Simulation summary

monoclinic Ni3Cu (C2/m) was studied in PBEsol, where its density of states within about 0.4 eV of the Fermi level equals 1.364 states/eV per atom, its spin polarisation near the Fermi level equals -51.08 % and its largest spin moment on one atom equals 0.500 μB.

Within r2SCAN, tetragonal YbMo2Al4 (I4/mmm) is found to have a mean interband ε2 from 800 to 2500 nm of 33.

SmN (P63mc) was studied in r2SCAN, where its electronic permittivity equals 6.77, its lowest optical vibration at Γ equals 135 cm⁻¹, its highest vibration at Γ, with the longitudinal shift equals 579 cm⁻¹ and its mean frequency of the polar vibrations equals 230 cm⁻¹.

Sr on the K site in tetragonal K2SrP4O12 (I-4) was studied in HSE06, where its transition level above valence band (+1/-1) equals 5.77 eV and its transition level below conduction band (+1/-1) equals 1.88 eV.

Within r2SCAN, orthorhombic NbGa (Cmcm) is found to have a nearest neighbours (Ga–Ga) of 2.44 Å and a nearest neighbours (Nb–Ga) of 2.64 Å.

Within r2SCAN+U, MnInF3 (Pm-3m) is found to have a largest spin moment within a sphere of 4.25 μB.

monoclinic C13H12O5 (P2_1) was studied in r2SCAN+rVV10, where its mean Bader basin volume (C) equals 9.3 Å³, its mean Bader basin volume (H) equals 6.3 Å³ and its mean Bader basin volume (O) equals 15.6 Å³.

Within r2SCAN, monoclinic MgAgZn4Al6 (C2/m) is found to have a mean distance from Mg to its 12 nearest neighbours of 2.844 Å and a mean distance from Ag to its 12 nearest neighbours of 2.848 Å.